Task: estimate the DFT (r2SCAN) result for the 155Gd Mössbauer spectrum of CuGdAs2 (P4/nmm).
Answer: gadolinium isomer shift δ_IS (rel. to source in SmPd3 matrix) 0.61 mm/s, Gd quadrupole coupling constant 0.97 mm/s, gadolinium electric field gradient (V_zz) 2.21 ×10²¹ V/m² and η_Q(Gd) 0.00